First-principles data

K3B6O10Cl (space group R3m) by r²SCAN -> electron effective mass 0.55 m_e
BaScPuO₆ (space group P-31c) by r2SCAN+U -> Pu atomic magnetic moment μ(Pu) 1.24 μ_B, O atomic magnetic moment μ(O) -0.08 μ_B
ScVIr2Sb2 (space group Pmn21) by r²SCAN -> bulk-to-shear modulus ratio 2.36, longitudinal wave velocity 4.90 km s⁻¹, transverse sound velocity 2.55 km s⁻¹, average sound velocity 2.85 km s⁻¹, Debye temperature 315 K, κL,min 0.77 W/mK
CaGaTaO₅ (space group C2/c), holes by r2SCAN+SOC -> 600 K Seebeck coefficient when doped to 1e+18 carriers per cubic centimeter 776 μV/K, 600 K Seebeck coefficient when doped to 1e+19 carriers per cubic centimeter 578 μV/K, 600 K Seebeck coefficient when doped to 1e+20 carriers per cubic centimeter 380 μV/K, 600 K Seebeck coefficient when doped to 1e+21 carriers per cubic centimeter 187 μV/K
Y3GaC3 (space group Pmma) by r²SCAN -> mean net atomic charge of Y from Bader analysis 1.75 e, mean net atomic charge of Ga from Bader analysis -0.86 e, mean net atomic charge of C from Bader analysis -1.46 e
Tl₂LaAcSe₄ (space group P2/m) by r2SCAN+rVV10 -> E_above_hull 18 meV/atom, cohesive energy 4.59 eV per atom, ρ_calc 6.91 g/cm^3, spin-orbit-corrected formation energy per atom -1.600 eV per atom
Hf₂MnCu (space group P4/mmm) by r²SCAN -> ε2 at 0.5 eV excluding the intraband (Drude) term 86, ε2 at 0.75 eV excluding the intraband (Drude) term 51, ε2 at 1 eV excluding the intraband (Drude) term 29, ε2 at 1.25 eV excluding the intraband (Drude) term 18, ε2 at 1.5 eV excluding the intraband (Drude) term 16, ε2 at 2 eV excluding the intraband (Drude) term 14
Sr2TbRuO6 (space group P21/c) by r²SCAN -> hole effective mass along the b axis 2.3 m_e, effective mass of holes in the a direction 2.8 m_e
CsBaCuF₆ (space group C2/m) by r²SCAN -> E_form -2.8 eV per atom
Na3Ce3TiS8 (space group R-3m) by r²SCAN -> abs(CQ) for Ti 3.69 MHz, frequency of the uppermost Ti NQR line 0.791 MHz
C₂₄H₈O₆ (space group P2₁/c) by r2SCAN+rVV10 -> mean net atomic charge of C from Bader analysis 0.25 e, mean net atomic charge of H from Bader analysis 0.12 e, mean net atomic charge of O from Bader analysis -1.18 e
IrTe₆I₃ (space group R-3c) by r2SCAN+SOC -> valence-band spin splitting Δv 0.00 meV, k-linear spin-splitting coefficient of the valence band 0.00 eV Å, SOC-induced conduction-band spin splitting 0.00 meV, conduction-band spin-splitting constant α 0.00 eV Å
Bi₁₂SnO₂₀ (space group I23), O 1s core level, reference: IrO2, in space group 136 by r²SCAN -> VBM-referenced binding energy (BE) 528.03 eV, BE shift -1.97 eV, initial-state contribution to the core-level shift -2.80 eV, final-state contribution to the core-level shift 0.83 eV
YbAuCd (space group Pnma) by r²SCAN -> reflectivity (450 nm) 62 %, reflectivity (550 nm) 58 %, reflectivity (633 nm) 66 %, reflectivity (650 nm) 67 %
YRhP (space group I4₁md) by r²SCAN -> compression modulus 142 GPa
Tl₃Tb₂HoTe₆ (space group C2/m) by r2SCAN+rVV10 -> volume per atom 34 Å³/atom
Ti₂RuAl₃ (space group P6₃/mmc), neutral Al vacancy, 36-atom cell, from the pure elements by r²SCAN -> formation energy 2.5 eV
CaMgSn6 (space group P4/mmm) by r²SCAN -> compression modulus 50 GPa
Ba₂ThS₄ (space group Pbam) by r2SCAN+rVV10 -> E(VB) − E(VB−1) 0.00 eV
HgSnBi (space group I4mm) by PBEsol+D3 (remark: doubtful: it relaxed to a cell whose proportions differ from the given one's by over 8%) -> volume per atom 26 Å³/atom
ZrSnSe₃ (space group R-3) by r2SCAN+rVV10 -> E_form -1.0 eV per atom
monoclinic hafnium oxide (space group P2₁/c), vacancy-S pair (V_{O}–S_{O}) by HSE (remark: S_O–v_O(+8) is lower with its parts further apart; S_O–v_O(+8) has rearranged away from the named sites; S_O–v_O(+8) may not be converged; the host may rearrange around S_O–v_O(+8); a level of S_O–v_O may be missing) -> M_tot (q = +8) 0 μ_B
Ca₂Ag₆In (space group P-3m1) by r²SCAN -> stiffness coefficient c11 84.5 GPa, stiffness coefficient c12 47.6 GPa, stiffness coefficient c13 63.7 GPa, stiffness coefficient c33 79.5 GPa, stiffness coefficient c44 5.9 GPa, stiffness coefficient c14 7.0 GPa
C₂H₆N₈O₅ (space group P-1) by r2SCAN+rVV10 -> stiffness coefficient c44 4.8 GPa, stiffness coefficient c55 7.4 GPa, stiffness coefficient c66 12.3 GPa, stiffness coefficient c14 -1.0 GPa, stiffness coefficient c15 -0.6 GPa, stiffness coefficient c16 4.4 GPa